Computed values

formula  symmetry  system  expt.  theory  remark  result
Co₃GaGe₂  P6/mmm  -  -  r2SCAN  -  magnetic moment 0.2 μB/atom
C6H16Cl6N4O4Re  P-1  -  -  r²SCAN+rVV10  -  effective density of valence states at 300 K 5.9e+20 per cm³; distance to the next valence band of its spin 0.00 eV; distance to the valence top of the other spin 0.66 eV
Pd3Zn2Al  P-3m1  -  -  r2SCAN  -  width of hyperbolic range 0.00 eV; mean interband ε2 from 800 to 2500 nm 8.2
CdMg4O5  I-4m2  +4.5% shear strain between [001] and [100]  -  HSE06  -  theoretical band gap 3.3 eV
CuFeAsO₆  C2/c  -  -  r²SCAN+U  -  hole mass (at 10° from [10−1]) 1.7 m_e; hole mass (along b) 2.0 m_e; hole mass (at 23° from [101]) 6.1 m_e
CaLaAl₂Si₂  P3̄m1  -  -  r2SCAN  -  plasma frequency 3.45 eV; rms Fermi velocity 4.94 ×10⁵ m/s; resistivity times mean free path 22.1 ×10⁻¹⁶ Ω m²; lowest plasma frequency 3.11 eV; highest plasma frequency 3.61 eV; resistivity times mean free path along best axis 19.9 ×10⁻¹⁶ Ω m²
greenockite (CdS)  -  [0001] axis strained uniaxially by +2%  unstrained CdS (hexagonal, P63mc): static permittivity = 10 (at 1 MHz)  AM05  doubtful  static dielectric constant 10
CsO₂Cl  Cmcm  +3% (100) biaxial strain  -  HSE06+BSE  -  binding energy of the lowest direct exciton 3.355 eV
Ti₂Ni  I4/mcm  constrained to the Hf₂Ni lattice  -  HSE06  -  density of states within about 0.2 eV of the Fermi level 0.559 states/eV per atom
K₂ZnGe₂O₆  C222₁  at a temperature of 300 K  -  r2SCAN  -  frequency below which heat is carried (50%) 48 cm-1; frequency below which heat is carried (90%) 279 cm-1
MgHf₂In  P4/mmm  -  -  r2SCAN  -  states at the Fermi level per eV per atom of its element (Hf 5d) 1.32; states at the Fermi level per eV per atom of its element (In 5s) 0.006; states at the Fermi level per eV per atom of its element (In 5p) 0.32
YNbSe₄  I4₁/a  -  -  TM  -  theoretical smallest direct gap 0.539 eV